Computed values

r2SCAN+U run on FeIn3Ti2O10 [P2_1, no. 4] finished: gap slope with pressure = 15.7 meV/GPa, theoretical gap slope with log volume = -2.98 eV, theoretical least direct gap slope with log volume = -2.93 eV, log moment slope with log volume = 0.03, hydrostatic bulk modulus = 190 GPa
r2SCAN run on AgSe3 [I4/mmm] finished: colour CIELAB (L*) = 97, colour CIELAB (a*) = -1, colour CIELAB (b*) = 3, colour CIELAB (C*) = 3
r2SCAN+U run on ZnFe2AsO4 [C2/c, no. 15] finished: quadrupole coupling size (As) = 251 MHz, highest NQR line (As) = 126 MHz
r2SCAN run on Pd4Pt16As5Se11 [P1], (101) surface finished: surface energy = 0.94 J/m2
r2SCAN run on Ca2Pt3CuAl4 [P-4m2, no. 115] finished: unscreened plasma energy of free electrons = 4.80 eV, least unscreened plasma energy over polarisations = 3.58 eV, lowest plasmon = 13.98 eV, plasmonic quality −ε1/ε2 at 633 nm = 1.2, sunlight absorbed by an opaque piece = 27 %, daylight through a 10 nm film = 34 %
r2SCAN run on C14 ScFe2 [P6_3/mmc, no. 194] (remark: metallic, and in good metals electrons carry most of the heat) finished: bulk over shear modulus = 2.06, longitudinal sound speed = 5.58 km/s, transverse sound speed = 3.03 km/s, mean sound speed = 3.38 km/s, Debye temperature = 412 K, minimum lattice thermal conductivity = 1.1 W/(m K)
r2SCAN run on DyRh4B4 [P42/nmc] finished: vibrational free energy (50 K) = 53 meV/atom, vibrational free energy (100 K) = 51 meV/atom, vibrational free energy (200 K) = 38 meV/atom, vibrational free energy (298 K) = 17 meV/atom, vibrational free energy (600 K) = -88 meV/atom, vibrational free energy (1000 K) = -283 meV/atom
HSE06 run on rock-salt magnesium oxide [Fm-3m, no. 225], Be diffusing interstitially, charge state +2 finished: migration barrier (in all three dimensions) = 2.27 eV
r2SCAN run on Mg2Cu2Au3 [Cmmm, no. 65] finished: absorption of a small sphere in water (400 to 700 nm) = 20 μm²/μm³, absorption of a small sphere in water (700 to 1350 nm) = 2.5 μm²/μm³
r2SCAN+U+rVV10 run on RbAgMnCl4 [P21/m] finished: field gradient Vzz (Rb) = -1.91 ×10²¹ V/m², field gradient's asymmetry (Rb) = 0.36, quadrupole coupling size (Rb) = 6.17 MHz, highest NQR line (Rb) = 3.15 MHz, field gradient Vzz (Ag) = -5.06 ×10²¹ V/m², field gradient's asymmetry (Ag) = 0.96
r2SCAN run on BaMg5Sn2 [Immm, no. 71] finished: field gradient Vzz (Ba) = 6.63 ×10²¹ V/m², field gradient's asymmetry (Ba) = 0.01, quadrupole coupling size (Ba) = 37.9 MHz, highest NQR line (Ba) = 18.9 MHz, field gradient Vzz (Sn) = -2.86 ×10²¹ V/m², field gradient's asymmetry (Sn) = 0.09
r2SCAN run on SmRe4Si2 [P4_2/mnm, no. 136] finished: mean Bader charge (Sm) = 1.57 e, mean Bader charge (Re) = -0.37 e, mean Bader charge (Si) = -0.04 e